DFT results

monoclinic AlO₄W (space group C2/m, monoclinic)
functional: r2SCAN+rVV10
energy of formation: -2.8 eV/atom